When Ca2LaInSi (space group I4mm) is calculated with r²SCAN, the unit cell volume (Z = 2) is 297.0 Å³. When HfZrIr$_{4}$ (space group F$\bar{4}$3m) is calculated with MS-B86bl, the unit-cell volume is 394.9 Å³, the number of atoms in the cell is 24 and the volume per atom is 16.45 Å³. We ran revTPSS on Ti2Ni3Cu3 (space group R32) and found that its unit cell volume (hexagonal axes, Z = 3) is 289.0 Å³. When InLuBaO4 (space group Pnma, No. 62) is calculated with r2SCAN+rVV10, the unit cell volume is 401.5 Å³, the number of formula units Z is 4 and the volume per atom is 14.34 Å³. When AgClF (space group Cmmm) is calculated with r²SCAN, the unit cell volume is 230.2 Å³ and the number of atoms in the cell is 12. When CsSbSe$_{2}$ (space group P2$_{1}$/c) is calculated with r2SCANh, the unit cell volume is 590.6 Å³ and the number of formula units Z is 4. We ran OFR2 on Zr2CO (space group R-3m) and found that its volume of the conventional unit cell (hexagonal axes) is 150.0 Å³, its number of atoms in the cell is 12 and its volume per atom is 12.50 Å³. When ThTe3 (space group P21/m) is calculated with vdW-DF-cx, the volume of the conventional unit cell is 274.0 Å³, the number of atoms in the cell is 8 and the volume per atom is 34.25 Å³. We ran r²SCAN on Ag$_{2}$BeGeO$_{4}$ (space group I$\bar{4}$) and found that its conventional cell volume is 188.3 Å³ and its number of formula units Z is 2. When Ag$_{2}$Sn$_{3}$GeAs$_{6}$ (space group P1) is calculated with HSE, the cell volume is 321.4 Å³, the number of formula units Z is 1 and the volume per atom is 26.78 Å³. When ZnSnN$_{2}$ (space group P3m1) is calculated with HSE, the cell volume V is 48.44 Å³, the number of atoms in the cell is 4 and the volume per atom is 12.11 Å³. When MgCdTe2 (space group P3m1) is calculated with DFT-LDA, the volume of the conventional unit cell is 260.3 Å³ and the number of formula units Z is 2. When Hf2RhCu3 (space group P4mm) is calculated with r²SCAN, the volume of the conventional unit cell (Z = 1) is 90.98 Å³ and the volume per atom is 15.16 Å³. When Sc$_{6}$Ru$_{4}$FeCo (space group P4/mmm) is calculated with GGA-PBEsol, the cell volume (12 atoms) is 186.8 Å³. When Cr2MgPbO8 (space group P-3m1, No. 164) is calculated with r²SCAN, the unit cell volume (12 atoms) is 175.0 Å³ and the volume per atom is 14.58 Å³. When Ca2ScNbO6 (space group P4/mmm) is calculated with GGA-PBEsol, the cell volume V (10 atoms) is 127.4 Å³ and the volume per atom is 12.74 Å³.